DFT results

RhLa7Cl12 (R-3) by r²SCAN+rVV10 -> field gradient Vzz (Rh) 0.52 ×10²¹ V/m², field gradient's asymmetry (Rh) 0.00
Mg$_{3}$AgIn$_{4}$ (C2/m) by r²SCAN -> colour CIELAB (L*) 94, colour CIELAB (a*) 0.00, colour CIELAB (b*) 0.00, colour CIELAB (C*) 1
Ca$_{4}$Ag$_{3}$Bi$_{8}$ (P$\bar{4}$m2) by r²SCAN+rVV10 -> wavelength (dip in reflectance) 490 nm, reflectance (dip in reflectance) 34 %
InAl$_{4}$Sb$_{5}$ (Imm2) by r²SCAN+rVV10 -> lattice thermal conductivity in its best direction at 300 K by the Boltzmann equation in r2SCAN 23.66 W/(m K), rise in the lattice thermal conductivity in r2SCAN with dispersion forces at 300 K with one isotope of each element 1.26 %
Cs2PbZnBr6 (Fm-3m) by r²SCAN+rVV10 -> field gradient Vzz (Cs) 0.00 ×10²¹ V/m², field gradient Vzz (Pb) 0.00 ×10²¹ V/m², field gradient Vzz (Zn) 0.00 ×10²¹ V/m², field gradient Vzz (Br) 25.1 ×10²¹ V/m², field gradient's asymmetry (Br) 0.00, quadrupole coupling size (Br) 187 MHz
β-acetonitrile (C$_{2}$H$_{3}$N) by r²SCAN+D4 (remark: doubtful) -> hole mass (harmonic mean over directions) 1.893 m_e
ZrSnCl$_{6}$ (R$\bar{3}$) by r²SCAN+rVV10 -> energy above hull 17 meV/atom, cohesive energy 3.96 eV/atom, density 3.25 g/cm³, formation energy with spin-orbit coupling -1.787 eV/atom
rubidium carnallite (RbMgCl$_{3}$·6H$_{2}$O) by r²SCAN -> energy above hull 0.0 meV/atom, cohesive energy 3.57 eV/atom, density 1.82 g/cm³
Th (Im-3m) by r²SCAN -> states at the Fermi level per eV per atom of its element (Th 6d) 0.92, states at the Fermi level per eV per atom of its element (Th 5f) 0.35
SrMgGe$_{2}$O$_{6}$ (C2/c) by r²SCAN -> electron density of states mass 0.40 m_e, effective density of conduction states at 300 K 6.3e+18 per cm³, distance to the next conduction band 1.91 eV, hole mass 6.2 m_e, hole density of states mass 13 m_e, effective density of valence states at 300 K 1.2e+21 per cm³
SrZrN$_{2}$ (R$\bar{3}$m) by r²SCAN -> shear modulus 117 GPa, Young's modulus 283 GPa, Poisson ratio 0.21, density 5.89 g/cm³, hydrostatic bulk modulus 162 GPa, universal anisotropy index 0.08
Y3Sc7O14 (Amm2) by r²SCAN -> energy of formation -3.72 eV per atom
Mg$_{8}$V$_{5}$O$_{16}$ (P1) by r²SCAN+U -> net moment 0.00 μB per atom
Rb2Ca2AsP (P4mm) by r²SCAN+rVV10 -> electron density of states mass 0.28 m_e, effective density of conduction states at 300 K 3.8e+18 per cm³, distance to the next conduction band 0.60 eV, hole mass 2.8 m_e, hole density of states mass 3.6 m_e, effective density of valence states at 300 K 1.7e+20 per cm³
WTeS/PtSeS van der Waals heterostructure by r²SCAN+rVV10 -> binding energy 16.19 meV/Å², spacing 3.305 Å, interface dipole -0.033 eV
Zr$_{5}$Ge$_{3}$ (P6$_{3}$/mcm) by r²SCAN -> shear modulus 80 GPa, Young's modulus 199 GPa
Sc$_{7}$CBr$_{12}$ (R3), (13$\bar{4}$1) surface plane, terminated by 3 Br (out of CBr$_{12}$) over Sc, 3 Sc, CBr$_{9}$ (out of CBr$_{12}$) and 3 Sc and, on the other side, terminated by 3 Br (out of CBr$_{12}$) over 3 Sc, CBr$_{9}$ (out of CBr$_{12}$) and 3 Sc by r²SCAN+rVV10 -> mean surface energy 0.40 J/m², mean tensile surface stress averaged over directions -0.1 N/m
CdZn$_{15}$Si$_{8}$O$_{40}$ (P1), (20$\bar{1}$) surface plane by r²SCAN -> surface energy 0.70 J/m²
Mg$_{3}$Nb$_{6}$O$_{11}$ (P$\bar{3}$m1), Va$_{O}$, 2d position, fractional coordinates 1/3, 2/3, 0.81, growth conditions that best promote this defect by r²SCAN with HSE06 band edges -> formation energy with Fermi level in mid gap 0.90 eV
CrAu$_{4}$Zn$_{3}$ (R$\bar{3}$m) by r²SCAN -> elastic constant (C11) 186 GPa, elastic constant (C12) 113 GPa, elastic constant (C13) 95.1 GPa, elastic constant (C33) 189 GPa, elastic constant (C44) 20.6 GPa, elastic constant (C14) -20.7 GPa
Sc$_{2}$SbS (Pmmn) by HSE -> computed band gap 0.00 eV
Rb$_{2}$NaLiTe$_{2}$ (P$\bar{4}$m2) by GGA-PBEsol -> elastic constant C33 26.87 GPa, elastic constant C44 8.13 GPa, Poisson's ratio (Hill average) 0.281, longitudinal speed of sound in a polycrystal 2.904 km/s, transverse speed of sound in a polycrystal 1.602 km/s, elastic Debye temperature 163.8 K
Ag2Cu2Cl5 (P21/m) by HSE -> computed least direct gap 1.36 eV
Ba$_{3}$CrNb$_{2}$O$_{9}$ (P$\bar{3}$m1), at T = 300 K by r²SCAN+U (remark: metallic, and in good metals electrons carry most of the heat; the lattice part leaves out scattering by electrons, so may be too high) -> lattice thermal conductivity 9.5 W/(m K), isotopically pure lattice thermal conductivity 9.6 W/(m K), lattice thermal conductivity in 100 nm grains 5.5 W/(m K), lattice thermal diffusivity 3.8 mm²/s, isochoric heat capacity 2.54 MJ/(m³ K), heat capacity weighted anharmonic linewidth percent of frequency 1.6
HoCoNi$_{2}$B$_{2}$ (Cmmm), (221) surface plane, ISPIN = 1 by LDA -> surface energy 2.40 J/m²
Sr2MgAg3 (Fmmm) by r²SCAN -> reflectance (450 nm) 69 %, reflectance (550 nm) 74 %, reflectance (633 nm) 70 %, reflectance (650 nm) 69 %
Ti$_{4}$GaAl (P4/mmm) by r²SCAN -> quadrupole coupling size (Al) 2.76 MHz, highest NQR line (Al) 0.829 MHz
Zr$_{4}$Pt$_{4}$SiGe$_{3}$ (Pm) by r²SCAN -> density 11.36 g/cm³, mean distance to the nearest neighbour 2.599 Å, lattice constant a 6.683 Å, lattice constant b 3.966 Å, lattice constant c 7.670 Å, β of the conventional cell 90.32 °
TaPtZn (P-62m) by r²SCAN -> resistivity times mean free path along worst axis 45.8 ×10⁻¹⁶ Ω m²
ZnGaAlTe2Se2 (P1) by r²SCAN + SOC -> undoped conductivity over relaxation time (best conducting, 900 K) 0.00013 ×10¹⁸ per Ω m s, undoped conductivity over relaxation time (second, 900 K) 6.4e-05 ×10¹⁸ per Ω m s, undoped conductivity over relaxation time (third, 900 K) 4e-05 ×10¹⁸ per Ω m s
Hf$_{2}$TiInN (P4/mmm) by r²SCAN -> states at the Fermi level 0.32 per eV per atom
HfZr$_{2}$N (Cmc2$_{1}$) by r²SCAN+rVV10 -> bulk modulus 142 GPa